Crystal, Space group, Method, Result
Ti2NbFe3, P4/mmm, r2SCAN, unscreened Drude plasma energy 5.20 eV; lowest principal unscreened plasma frequency 4.98 eV; ħω of the lowest plasmon 15.56 eV; opaque-surface solar absorptance α_sol 42 %; luminous transmittance of a 10 nm thick film 23 %; energy width ΔE of the hyperbolic window 0.00 eV
ordered CaPt2Sn0.5Ge1.5, P-4m2, r2SCAN, unscreened Drude plasma energy 4.87 eV; lowest principal unscreened plasma frequency 2.90 eV; ħω of the lowest plasmon 14.34 eV; −ε_1/ε_2 at 633 nm 0.78; opaque-surface solar absorptance α_sol 36 %; luminous transmittance of a 10 nm thick film 39 %
Zn4Au3AgLa2, P-4m2, r2SCAN, unscreened Drude plasma energy 4.65 eV; lowest principal unscreened plasma frequency 3.30 eV; ħω of the lowest plasmon 10.80 eV; −ε_1/ε_2 at 633 nm 0.75; opaque-surface solar absorptance α_sol 30 %; luminous transmittance of a 10 nm thick film 37 %
GaNiSr, P4/nmm, r2SCAN, unscreened Drude plasma energy 3.85 eV; lowest principal unscreened plasma frequency 2.87 eV; ħω of the lowest plasmon 11.48 eV; −ε_1/ε_2 at 633 nm 0.27; opaque-surface solar absorptance α_sol 42 %; luminous transmittance of a 10 nm thick film 39 %